First-principles data

Compound  Space group  Theory  Remark  Result
BaBr6LiSc  P-31c  r2SCAN+rVV10  -  hull distance 50 meV per atom; E_coh 3.94 eV per atom; mass per unit volume 3.87 g cm⁻³
Cl8K4LiRb3  C2/m  r2SCAN+rVV10  -  hull distance 57 meV per atom; E_coh 3.35 eV per atom; mass per unit volume 2.37 g cm⁻³
C14H18O12S2Zn  P-1  r2SCAN+rVV10  -  hull distance 162 meV per atom; E_coh 4.71 eV per atom; mass per unit volume 1.97 g cm⁻³
CsCd4As3  P4/mmm  r2SCAN+rVV10  -  hull distance 0.0 meV per atom; E_coh 2.27 eV per atom; mass per unit volume 6.14 g cm⁻³
C30H26Cu3N4O10  P-1  r2SCAN+rVV10  -  hull distance 274 meV per atom; E_coh 5.04 eV per atom; mass per unit volume 1.90 g cm⁻³
Br6MgNpTl  P-31c  r2SCAN+rVV10  -  hull distance 77 meV per atom; E_coh 3.58 eV per atom; mass per unit volume 5.03 g cm⁻³; formation enthalpy with spin-orbit coupling -1.503 eV per atom
CrS6Sc3  R-3  r2SCAN  -  hull distance 54 meV per atom; E_coh 5.19 eV per atom; mass per unit volume 3.12 g cm⁻³
Ba3CeCrS6  R-3c  r2SCAN+rVV10  -  hull distance 0.0 meV per atom; E_coh 5.20 eV per atom; mass per unit volume 4.63 g cm⁻³
C7H6MnN4O2  P21/c  r2SCAN+rVV10  -  hull distance 226 meV per atom; E_coh 5.08 eV per atom; mass per unit volume 2.04 g cm⁻³
Br6Hg2KLi  R-3  r2SCAN+rVV10  -  hull distance 59 meV per atom; E_coh 2.31 eV per atom; mass per unit volume 4.90 g cm⁻³; formation enthalpy with spin-orbit coupling -1.017 eV per atom
Mn(C3H6O)2(SCN)2  P-1  r2SCAN+rVV10  -  hull distance 195 meV per atom; E_coh 4.52 eV per atom; mass per unit volume 1.57 g cm⁻³
CsBaSiO3(OH)  P21  r2SCAN  -  hull distance 50 meV per atom; E_coh 5.17 eV per atom; mass per unit volume 4.20 g cm⁻³
C5H4MgN2O5  P2_1  r2SCAN+rVV10  -  hull distance 123 meV per atom; E_coh 5.27 eV per atom; mass per unit volume 1.97 g cm⁻³
TlNdP2S7  P21/c  r2SCAN+rVV10  4f levels left out  hull distance 0.0 meV per atom; mass per unit volume 3.96 g cm⁻³; formation enthalpy with spin-orbit coupling -0.886 eV per atom
NiMnI4  R-3m  r2SCAN+U+rVV10  -  hull distance 9 meV per atom; mass per unit volume 5.40 g cm⁻³; formation enthalpy with spin-orbit coupling -0.539 eV per atom
BaSe7Sr2Th  Imm2  r2SCAN+rVV10  -  hull distance 43 meV per atom; E_coh 4.71 eV per atom; mass per unit volume 5.53 g cm⁻³; formation enthalpy with spin-orbit coupling -1.855 eV per atom
KAgZrTe3  P21/m  r2SCAN+rVV10  -  hull distance 0.0 meV per atom; E_coh 3.88 eV per atom; mass per unit volume 5.62 g cm⁻³; formation enthalpy with spin-orbit coupling -0.941 eV per atom
F6TiY  Immm  r2SCAN+U  -  hull distance 56 meV per atom; mass per unit volume 2.91 g cm⁻³
Cs3Ag3Ta2S8  C2  r2SCAN+rVV10  -  hull distance 0.0 meV per atom; E_coh 4.41 eV per atom; mass per unit volume 4.72 g cm⁻³; formation enthalpy with spin-orbit coupling -1.086 eV per atom
C6H6CdCl2N4  P2_1/c  r2SCAN+rVV10  -  hull distance 156 meV per atom; E_coh 4.67 eV per atom; mass per unit volume 2.35 g cm⁻³
CaAgSb  P63mc  r2SCAN+rVV10  -  hull distance 6 meV per atom; E_coh 3.53 eV per atom; mass per unit volume 6.08 g cm⁻³; formation enthalpy with spin-orbit coupling -0.799 eV per atom
CoMg3O4  Cmmm  r2SCAN+U  -  hull distance 2 meV per atom; mass per unit volume 4.33 g cm⁻³
Cu3F12K2Ru  C2  r2SCAN  -  hull distance 39 meV per atom; E_coh 3.86 eV per atom; mass per unit volume 3.57 g cm⁻³
NaUS3  P21/m  r2SCAN+rVV10  -  hull distance 132 meV per atom; E_coh 4.72 eV per atom; mass per unit volume 4.55 g cm⁻³; formation enthalpy with spin-orbit coupling -1.465 eV per atom